| compound | space group | theory | colour CIELAB (L*) | colour CIELAB (a*) | colour CIELAB (b*) | colour CIELAB (C*) |
|---|---|---|---|---|---|---|
| tetragonal hafnium titanium nitride (Hf2TiN3) | #139 | r²SCAN | 92 | -4 | 20 | 20 |
| Sc4MgSnC2 | P-6m2 | r²SCAN | 75 | 1 | 11 | 11 |
| cubic chromium iridium nitride (Cr3IrN) | #221 | r²SCAN | 80 | -2 | -1 | 3 |
| tetragonal intermetallic Li3Ba2CdBi4 | #115 | r²SCAN+rVV10 | 67 | 0.00 | -10 | 10 |
| tetragonal intermetallic ScCrRu4Ga2 | #123 | r²SCAN | 80 | 0.00 | -2 | 2 |
| orthorhombic intermetallic Y6In5Ga | #65 | r²SCAN | 82 | 0.00 | -2 | 2 |
| monoclinic magnesium palladium arsenide (MgPd5As2) | #12 | r²SCAN | 78 | 1 | 5 | 5 |
| hexagonal intermetallic Mg4Pd2In | #194 | r²SCAN | 89 | -1 | 3 | 4 |